When Al0.3125Ga0.6875N/GaN on GaN(10−10) is calculated with HSE06 + spin-orbit coupling, the electron barrier from the first layer into the second is -0.300 eV, the calculated first layer's gap is 3.695 eV and the calculated second layer's gap is 3.222 eV.
When Zr5ZnSb3 in P63/mcm is calculated with DFT (r2SCAN), the interband ε2 (0.5 eV) is 58, the interband ε2 (0.75 eV) is 44, the interband ε2 (1 eV) is 38, the interband ε2 (1.25 eV) is 31, the interband ε2 (1.5 eV) is 25 and the interband ε2 (2 eV) is 19.
We ran r2SCAN+rVV10 on CuScSb2S5 in #36 and found that its electrons per atom (filled shells, Cu 3d) is 9.7, its band centre from the valence band top (filled shells, Cu 3d) is -2.08 eV, its electrons per atom (filled shells, Sc 3d) is 1.7, its electrons per atom (filled shells, Sb 5s) is 1.9, its band centre from the valence band top (filled shells, Sb 5s) is -8.74 eV and its electrons per atom (filled shells, Sb 5p) is 2.4.
We ran DFT (r2SCAN) on SrPt5Au7 in #44 and found that its interband ε2 (0.5 eV) is 98, its interband ε2 (0.75 eV) is 47, its interband ε2 (1 eV) is 39, its interband ε2 (1.25 eV) is 30, its interband ε2 (1.5 eV) is 22 and its interband ε2 (2 eV) is 16.
We ran r2SCAN with HSE06 band edges on a strontium-site vacancy (VSr) in BaSrZn2O2Se2 in #156 (in the growth that favours it most) (remark: further charges may be stable) and found that its formation energy with Fermi level in mid gap is 2.73 eV.
We ran DFT (r2SCAN) on a (001)-oriented Y6Ir2O surface in #14 (a half layer of O termination above 2 Y) and found that its outer atoms move out from slab middle (O) is -0.35 Å.
We ran r2SCAN + spin-orbit coupling on n-type carriers in Mg2SnGeN4 in #31 and found that its Seebeck coefficient at 300 K (doping 1e+18 per cm³) is -290 μV/K, its Seebeck coefficient at 300 K (doping 1e+19 per cm³) is -118 μV/K and its Seebeck coefficient at 300 K (doping 1e+20 per cm³) is -31 μV/K.
When Lu4Au3Li in #123 is calculated with DFT (PBEsol), the lowest optical phonon at the zone centre (negative if imaginary) is 38.05 cm⁻¹.
When Sr2NiAg in #38 is calculated with DFT (r2SCAN), the interband ε2 (0.5 eV) is 24, the interband ε2 (0.75 eV) is 28, the interband ε2 (1 eV) is 19, the interband ε2 (1.25 eV) is 19, the interband ε2 (1.5 eV) is 17 and the interband ε2 (2 eV) is 13.
We ran PET-OMat-S (machine-learned potential) on MgTaCo2 in #123 (-0.8% biaxial strain in the (001) plane) and found that its lowest optical phonon at the zone centre (negative if imaginary) is 147.3 cm⁻¹.
We ran r2SCAN with HSE06 band edges on a silicon substitutional on phosphorus (SiP) in Zn7P10 in #43 (site 16b at 0.05 0.37 0.6) and found that its zero phonon line (electron capture at charge 0) is 1.59 eV, its relaxation energy (electron capture at charge 0) is 0.18 eV, its mean phonon energy (electron capture at charge 0) is 27 meV, its lower bound on the Huang Rhys factor (electron capture at charge 0) is 6.6, its classical barrier to nonradiative capture (electron capture at charge 0) is 2.83 eV and its emission peak if radiative (electron capture at charge 0) is 1.42 eV.
We ran PBE0 on TmBiO3 in #161 and found that its volume is 15.7 Å³/atom.
When CoNiSi4 in P4/mmm is calculated with DFT (r2SCAN), the vibrational free energy (50 K) is 56 meV/atom, the vibrational free energy (100 K) is 55 meV/atom, the vibrational free energy (200 K) is 47 meV/atom, the vibrational free energy (298 K) is 31 meV/atom, the vibrational free energy (600 K) is -56 meV/atom and the vibrational free energy (1000 K) is -229 meV/atom.
When free holes in Ag2CdSnTe2Se2 in #42 is calculated with HSE06 + spin-orbit coupling, the highest power factor over relaxation time (with a coefficient of at least 100 microvolt per K, 300 K) is 5.8 ×10¹⁰ W/(m K² s).
We ran r2SCAN + spin-orbit coupling on BaMnV2O8 in C2/m and found that its spin magnetisation is 0.20 T.
We ran DFT (r2SCAN) on Ti6Ta5NbN14 in #1 and found that its density is 8.97 g/cm³, its cohesive energy is 7.01 eV/atom and its states at Fermi level is 0.16 per eV per atom.